## zinc-blende SiGe
CHGNet 0.3.0+D3(BJ) (machine-learned potential) results
volume of the unit cell (8 atoms): 169.9 Å³

## ZnMgO₂ (#160)
GGA-PBEsol results
unit cell volume (hexagonal axes): 142.3 Å³
number of atoms in the cell: 12
volume per atom: 11.86 Å³